First-principles data

crystal, space group, theory, result
Zn3CoSr, "Pm-3m, #221", r²SCAN, unit cell volume 99.50 Å³; number of formula units Z 1
In2Ir3NiCo, "Pm, #6", r²SCAN, volume of the conventional unit cell (Z = 11) 1240 Å³; volume per atom 16.11 Å³